Sr$_{3}$Ce$_{2}$PaN$_{6}$ (space group No. 12) by r²SCAN → rms vibrational amplitude of Sr in the a direction at 298 K 0.084 Å, b-axis RMS displacement of Sr at 298 K 0.082 Å, root mean square atomic displacement (Sr, ∥ c, 298 K) 0.077 Å, rms vibrational amplitude of Ce in the a direction at 298 K 0.063 Å, b-axis RMS displacement of Ce at 298 K 0.062 Å, root mean square atomic displacement (Ce, ∥ c, 298 K) 0.073 Å
double perovskite Ca$_{2}$CoTeO$_{6}$, (001) slab, half a layer of Ca$_{2}$O$_{2}$ termination above 2 O by r²SCAN+U → E$_{surf}$ 1.4 J/m²
Ni$_{3}$PdPt$_{12}$ (space group No. 123) by r²SCAN → Fermi-level DOS including spin-orbit effects 1.35 per eV per atom
Ba6Fe8S15 (space group I4/m), (100) surface, ending in half a plane of Ba over 2 S, from the bulk band edges by r²SCAN → CBM depth below vacuum 3.9 eV
BaLaH5 (space group C2/c) by mTASK → direction-averaged hole mass m$_{h}$ (harmonic mean) 1.019 m0
Cs2CeGe2O6 (space group R-3m, #166) by r²SCAN+U → principal component of the electric field gradient at the cesium site 5.93 ×10²¹ V/m², EFG asymmetry (Cs) 0.00, Cs quadrupolar coupling magnitude 0.492 MHz, highest Cs NQR frequency 0.105 MHz, principal component of the electric field gradient at the cerium site 9.12 ×10²¹ V/m², EFG asymmetry (Ce) 0.00
La2CSe (space group R-3m) by r²SCAN → imaginary part of the dielectric constant due to interband transitions at 0.5 eV 7.9, imaginary part of the dielectric constant due to interband transitions at 0.75 eV 7.9, imaginary part of the dielectric constant due to interband transitions at 1 eV 7.5, imaginary part of the dielectric constant due to interband transitions at 1.25 eV 7.2, imaginary part of the dielectric constant due to interband transitions at 1.5 eV 7.2, imaginary part of the dielectric constant due to interband transitions at 2 eV 6.0
L12 UTl$_{3}$ by r²SCAN → U 6d orbital occupancy per atom 2.6, DOS-weighted average of E − E$_{F}$ over occupied U 6d states -2.46 eV, U 5f orbital occupancy per atom 2.9, DOS-weighted average of E − E$_{F}$ over occupied U 5f states -0.82 eV, Tl 6s orbital occupancy per atom 1.3, DOS-weighted average of E − E$_{F}$ over occupied Tl 6s states -6.33 eV
NaCr$_{2}$PaO$_{8}$ (space group No. 119) by r²SCAN → minimum chromium–oxygen bond distance d$_{min}$ 1.64 Å, minimum protactinium–oxygen bond distance d$_{min}$ 2.16 Å, minimum sodium–oxygen bond distance d$_{min}$ 2.31 Å
InGaN2, (100) film, about 8 Å thick ({11-20} on the underlying hexagonal axes), with Sc for the outermost In by LDA → CBM depth below vacuum 3.5 eV
SrYScTe$_{4}$ (space group No. 10), at 300 K by r²SCAN+rVV10 → lattice contribution to the thermal conductivity 3.2 W/m·K, κ$_{L}$ (isotopically pure) 3.2 W/m·K, lattice thermal conductivity at a crystallite size of 100 nm 2.4 W/m·K, phononic thermal diffusivity 2.7 mm²/s, C$_{V}$ per unit volume 1.18 MJ/(m³ K), anharmonic phonon linewidth as a percentage of phonon frequency (weighted by heat capacity) 1.5
TlCuMnSe2 (space group I-4m2) by r²SCAN shifted to the HSE06 gap → theoretical absorption edge offset above E$_{g}$ 0.17 eV, optical absorption edge at 10 μm⁻¹ (direct transitions only) 2.40 eV, α at 589 nm (direct transitions only) 1.6 per μm, photovoltaic efficiency limit of a 0.5 μm film from direct optical transitions 19.8 %
KAsS$_{3}$ (space group No. 4) by r²SCAN+rVV10 → average K Bader charge 0.84 e, average As Bader charge 0.75 e, average S Bader charge -0.53 e
Al$_{5}$InP$_{2}$As$_{4}$ (space group No. 156), +2% uniaxial strain along [1-100], other dimensions held by HSE06 → avg. NN distance r$_{NN}$ 2.450 Å, shortest center-to-vertex distance in the In coordination polyhedron 2.561 Å, longest center-to-vertex distance in the In coordination polyhedron 2.568 Å
Tl$_{3}$Sr$_{2}$PaS$_{6}$ (space group No. 12) by HSE06 → theoretical direct band gap 2.65 eV, theoretical energy gap including spin-orbit interaction 2.53 eV, theoretical lowest direct bandgap including spin-orbit interaction 2.56 eV
KBBr$_{3}$ (space group No. 14) by r²SCAN+rVV10 → ΔE(VB1–VB2) 0.00 eV